Crystal	Symmetry	Functional	Remark	Bulk-to-shear modulus ratio	Speed of sound (longitudinal) [km s⁻¹]	Transverse acoustic velocity [km s⁻¹]	Mean sound velocity v_m [km s⁻¹]	Debye temperature [K]	Minimum lattice thermal conductivity [W m-1 K-1]
Cd1 In1 Sb1 Te1	No. 160	r2SCAN+rVV10	-	2.45	3.45	1.78	1.99	181	0.37
perovskite SrTaO2N	I4/mcm	r2SCAN meta-GGA	-	1.48	6.80	4.05	4.49	569	1.5
C8H6EuNO8	No. 2	r2SCAN+rVV10	-	2.21	3.77	2.00	2.24	303	0.89
Ba3Bi4	Fdd2	r2SCAN+rVV10	-	2.27	2.48	1.31	1.46	126	0.24
La1 Pt2 Si2	No. 129	r2SCAN meta-GGA	metallic, and in good metals electrons carry most of the heat	2.79	4.60	2.27	2.54	288	0.73
Bi5 Ca1 In2	No. 139	r2SCAN+rVV10	metallic, and in good metals electrons carry most of the heat	5.19	2.58	1.01	1.15	110	0.27
O6 Sc1 Sr2 Zr1	No. 14	r2SCAN meta-GGA	-	2.07	6.84	3.71	4.14	514	1.4